DFT results

Compound; Space group; System; Method; Result
HfTiSi2S8; No. 119; -2.25% [100] uniaxial strain, lateral dimensions fixed; DFT-r2SCAN; "lowest Γ-point phonon frequency excluding acoustic modes (imaginary reported as negative) -61.20 cm-1; ⟨ε∞⟩ 9.629; long-wavelength refractive index n∞ averaged over polarisation directions 3.103"
ScInN2; I41/amd; at 7.5 GPa; DFT-r2SCAN; "lowest Γ-point phonon frequency excluding acoustic modes (imaginary reported as negative) 151.4 cm-1; mean κ_lat (T = 300 K) 19.76 W/mK; phonon thermal conductivity perpendicular to the c-axis at room temperature 20.39 W/mK; lattice thermal conductivity κL along c at room temperature 18.50 W/mK; directionally averaged lattice thermal conductivity at room temperature without isotope scattering 19.78 W/mK"
δ-Al3Ni2; -; shear strain of +1.5% between the [0001] and [11-20] directions; MEAM (force field); lowest Γ-point phonon frequency excluding acoustic modes (imaginary reported as negative) 201.6 cm-1
V5RhSi2; No. 115; -; MACE-MPA-0 (machine-learned potential); lowest Γ-point phonon frequency excluding acoustic modes (imaginary reported as negative) 123.1 cm-1
Sc3Bi2; No. 166; -; DFT-HSE06; lowest Γ-point phonon frequency excluding acoustic modes (imaginary reported as negative) -25.98 cm-1
NiAs-type IrSb; -; uniaxial strain ∥ [1-100]: +1.2%; DFT-PBEsol; lowest Γ-point phonon frequency excluding acoustic modes (imaginary reported as negative) 42.99 cm-1
Ba6NaCd2In3; No. 71; (010)-plane biaxial strain: +2%, cell clamped out of plane; DFT-r2SCAN; lowest Γ-point phonon frequency excluding acoustic modes (imaginary reported as negative) 25.55 cm-1
Hf3N4; No. 62; -; DFT-PBEsol; lowest Γ-point phonon frequency excluding acoustic modes (imaginary reported as negative) 50.00 cm-1
In2O3; Pbcn; -1.5% biaxial strain in the (010) plane; DFT-HSE06; lowest Γ-point phonon frequency excluding acoustic modes (imaginary reported as negative) 100.2 cm-1
CrB-type NiB; -; shear strain of +6.75% between the [100] and [010] directions; HSEsol; lowest Γ-point phonon frequency excluding acoustic modes (imaginary reported as negative) 207.2 cm-1
Rb2H2S; No. 15; -; DFT-r2SCAN; "lowest Γ-point phonon frequency excluding acoustic modes (imaginary reported as negative) 16.58 cm-1; ⟨ε∞⟩ 3.116; long-wavelength refractive index n∞ averaged over polarisation directions 1.765"
ZrTa5Mo6; No. 71; -; PET-OMat-S (machine-learned potential); lowest Γ-point phonon frequency excluding acoustic modes (imaginary reported as negative) 104.5 cm-1
In3Al2AsSb4; No. 160; (10-10)-plane biaxial strain: +2%, cell clamped out of plane; DFT-PBEsol; lowest Γ-point phonon frequency excluding acoustic modes (imaginary reported as negative) 28.32 cm-1
Na3CdF6; No. 146; -; SevenNet-l3i5 (machine-learned potential); lowest Γ-point phonon frequency excluding acoustic modes (imaginary reported as negative) 112.5 cm-1
Ga4Al3Sb4As3; No. 160; -; PET-OMAD-S (machine-learned potential); lowest Γ-point phonon frequency excluding acoustic modes (imaginary reported as negative) 27.55 cm-1
Ti2AgAl3; No. 65; -; DFT-PBEsol; lowest Γ-point phonon frequency excluding acoustic modes (imaginary reported as negative) 117.0 cm-1
ZrNiSi; No. 189; -; MACE-MPA-0 (machine-learned potential); lowest Γ-point phonon frequency excluding acoustic modes (imaginary reported as negative) 125.5 cm-1
LiCu3TiSe4; No. 215; -; DFT-HSE06; lowest Γ-point phonon frequency excluding acoustic modes (imaginary reported as negative) 65.74 cm-1
DyNi2Pb; Fm-3m; -; MACE-MPA-0 (machine-learned potential); lowest Γ-point phonon frequency excluding acoustic modes (imaginary reported as negative) 58.84 cm-1
VNO2F6; Cmmm; at 1 GPa; rVV10; lowest Γ-point phonon frequency excluding acoustic modes (imaginary reported as negative) 16.47 cm-1
Ni2Pd2Sn3; No. 38; -; DFT-PBEsol; lowest Γ-point phonon frequency excluding acoustic modes (imaginary reported as negative) 27.41 cm-1
MgCu4Te2Se3; No. 1; -; PET-OMat-S (machine-learned potential); lowest Γ-point phonon frequency excluding acoustic modes (imaginary reported as negative) 45.94 cm-1
In3Ga; Pm-3m; -; optPBE-vdW; lowest Γ-point phonon frequency excluding acoustic modes (imaginary reported as negative) 43.31 cm-1
LaCo2Al; No. 166; cell parameters taken from LaPd2Al; DFT-r2SCAN; lowest Γ-point phonon frequency excluding acoustic modes (imaginary reported as negative) 58.65 cm-1
V4Co4SiGe3; No. 215; under 8 GPa pressure; DFT-HSE06; lowest Γ-point phonon frequency excluding acoustic modes (imaginary reported as negative) 158.8 cm-1
BaSr2Zn3O6; No. 5; under 4.5 GPa pressure; DFT-r2SCAN; "lowest Γ-point phonon frequency excluding acoustic modes (imaginary reported as negative) 57.87 cm-1; ⟨ε∞⟩ 3.741; long-wavelength refractive index n∞ averaged over polarisation directions 1.934"
PdNiIn2; No. 225; -; HSE12s; lowest Γ-point phonon frequency excluding acoustic modes (imaginary reported as negative) 102.2 cm-1
Pd2InCu3; No. 123; -; DFT-PBEsol; lowest Γ-point phonon frequency excluding acoustic modes (imaginary reported as negative) 92.92 cm-1
LiSb3O4Br2; Amm2; on the lattice of LiSb3O4Cl2; DFT-r2SCAN; "lowest Γ-point phonon frequency excluding acoustic modes (imaginary reported as negative) 77.06 cm-1; ⟨ε∞⟩ 5.981; long-wavelength refractive index n∞ averaged over polarisation directions 2.446"
BaCu2P4; No. 70; cell parameters taken from BaAu2P4; MACE-MPA-0 (machine-learned potential); lowest Γ-point phonon frequency excluding acoustic modes (imaginary reported as negative) -32.39 cm-1
Cd4Zn2Se2Te3S; P1; -; Stillinger-Weber (force field); lowest Γ-point phonon frequency excluding acoustic modes (imaginary reported as negative) 65.19 cm-1
PtSeO4; No. 63; -; CHGNet 0.3.0 (machine-learned potential); lowest Γ-point phonon frequency excluding acoustic modes (imaginary reported as negative) 72.71 cm-1